Calculated properties

DFT (r2SCAN) predicts that Pd2PtP in Pnma has a total spin moment of 0.00 μB per formula unit.

rSCAN predicts that Ca3TiCAs2 in P-6m2, no. 187 (remark: another spin order may be lower) has a total spin moment of 1.39 μB/formula unit.

DFT (LDA) predicts that VPd2Pt in P4/mmm, no. 123 (remark: other calculations of this phase find no net moment) has a total magnetic moment per formula unit of 1.18 μB.

DFT (r2SCAN) gives RbNa(N3)2 in I4/mcm, no. 140 a net magnetic moment of 0.00 μB/formula unit.